Computed values

CuMgBeAlS<sub>4</sub> in #14 by HSE06 => calculated least direct gap 3.93 eV
LiUNbO<sub>6</sub> in #14 by r2SCAN => mean Bader charge (Li) 0.92 e, mean Bader charge (U) 3.06 e, mean Bader charge (Nb) 2.85 e, mean Bader charge (O) -1.14 e
C<sub>14</sub>H<sub>17</sub>NO<sub>2</sub>S<sub>3</sub> in #2 by r2SCAN+rVV10 => volume 9.7 Å³ per atom
Mo4Ru5Ag in C2/m by r2SCAN => formation energy 0.16 eV per atom
Fe<sub>4</sub>Al<sub>2</sub>C in #141 by r2SCAN => states at the Fermi level 0.29 per eV per atom
Mg2Hg2Se3Te in R3m, +2% biaxial strain in the (11-20) plane, other dimensions held by r2SCAN => lowest optical phonon at the zone centre (negative if imaginary) 19.56 cm⁻¹
rhombohedral Al<sub>2</sub>O<sub>3</sub>(01-12)/orthorhombic GeF<sub>2</sub>(101) stack by r2SCAN+rVV10 => work of separation 1.49 J/m², shortest distance across 1.76 Å, interface dipole 0.52 eV
KCe<sub>2</sub>Br<sub>6</sub> in #12 by r2SCAN+U => magnetisation 0.096 T
monoclinic HfO<sub>2</sub> in #14, pair made of an indium-for-hafnium substitution and the fluorine interstitial by HSE06 (remark: In_Hf–F_i(0) can rearrange into a lower defect; the host may rearrange around In_Hf–F_i(0); In_Hf–F_i can rearrange into a lower defect; shallow levels aren't counted) => highest stable charge 0 e
Rb<sub>6</sub>ReP<sub>4</sub> in #186 by r2SCAN+rVV10 => field gradient Vzz (Re) -1.54 ×10²¹ V/m², field gradient's asymmetry (Re) 0.00, quadrupole coupling size (Re) 72.4 MHz, highest NQR line (Re) 21.7 MHz
KU<sub>2</sub>P<sub>3</sub>O<sub>14</sub>(1 0 0) slab in #60 by r2SCAN (remark: perhaps lowered by a distortion) => surface energy 0.76 J/m²
Ir<sub>5</sub>Sn<sub>6</sub>Bi in #107 by r2SCAN => absorption of a small sphere in water (400 to 700 nm) 10 μm²/μm³, absorption of a small sphere in water (700 to 1350 nm) 3.0 μm²/μm³
SrCa<sub>5</sub>O<sub>6</sub> in #12, iron-for-calcium substitution, Wyckoff position 4h (0, 0.17, 0.5) by r2SCAN with HSE06 band edges => zero phonon line (hole capture at charge 0) 2.67 eV, relaxation energy (hole capture at charge 0) 1.10 eV, mean phonon energy (hole capture at charge 0) 47 meV, lower bound on the Huang Rhys factor (hole capture at charge 0) 23.4, emission peak if radiative (hole capture at charge 0) 1.57 eV
ZrVP in P4/nmm by r2SCAN => elastic constant (C11) 234 GPa, elastic constant (C12) 207 GPa, elastic constant (C13) 106 GPa, elastic constant (C33) 336 GPa, elastic constant (C44) 113 GPa, elastic constant (C66) 176 GPa
Y₅AuTe₄ in I4/m, #87 by r2SCAN+rVV10 => plasma frequency 1.65 eV, rms Fermi velocity 3.20 ×10⁵ m/s, resistivity times mean free path 61.3 ×10⁻¹⁶ Ω m², lowest plasma frequency 1.44 eV, highest plasma frequency 1.75 eV, resistivity times mean free path along best axis 57.2 ×10⁻¹⁶ Ω m²
Mg<sub>6</sub>GaSn<sub>2</sub> in #71 by r2SCAN => elastic constant (C44) 33.7 GPa, elastic constant (C55) 25.6 GPa, elastic constant (C66) 33.7 GPa
Ag<sub>5</sub>Sn in #155, biaxially strained by +1.2% in the (10-10) plane by r2SCAN => lowest optical phonon at the zone centre (negative if imaginary) 56.97 cm⁻¹
Cs<sub>2</sub>PbO<sub>3</sub> in #63 by r2SCAN => spontaneous polarisation 0.0 μC/cm²
Y<sub>3</sub>BiO<sub>6</sub> in #148, p-type conduction by r2SCAN + spin-orbit coupling => highest power factor over relaxation time (300 K) 14 ×10¹⁰ W/(m K² s), highest power factor over relaxation time (600 K) 16 ×10¹⁰ W/(m K² s), highest power factor over relaxation time (900 K) 14 ×10¹⁰ W/(m K² s)
Ni2Si3 in P63/mmc by r2SCAN => field gradient Vzz (Ni) -1.89 ×10²¹ V/m², field gradient's asymmetry (Ni) 0.00, quadrupole coupling size (Ni) 7.42 MHz, highest NQR line (Ni) 3.71 MHz
Ag3Pd3Se8 in R-3m by r2SCAN => permittivity at 633 nm (ε1) 1.7, permittivity at 633 nm (ε2) 17
LuAgO<sub>2</sub> in #194 by r2SCAN + spin-orbit coupling => valence spin splitting 0.00 meV, valence spin splitting coefficient α 0.00 eV Å, conduction spin splitting 0.00 meV, conduction spin splitting coefficient α 0.00 eV Å
HgMg3S3Te in R3m by PBEsol => volume 25.4 Å³ per atom
K<sub>4</sub>H<sub>2</sub>ClBr in #10, P = 2 GPa by r2SCAN => volume 25.5 Å³ per atom